Within PBEsol, rhombohedral LiAgSb2F12 (R-3m, No. 166) is found to have a conventional cell volume (hexagonal axes, 48 atoms) of 830.1 Å³.
Within rSCAN, YScCuAg (F-43m) is found to have a unit cell volume of 328.0 Å³, a number of formula units Z of 4 and a volume per atom of 20.50 Å³.
monoclinic Cs2NbSbW2O12 (C2/m, No. 12) was studied in PBEsol, where its cell volume V (36 atoms) equals 555.7 Å³.
Within PBEsol, tetragonal Ag6Ir (I4/mmm, No. 139) is found to have a cell volume of 226.2 Å³, a number of formula units Z of 2 and a volume per atom of 16.16 Å³.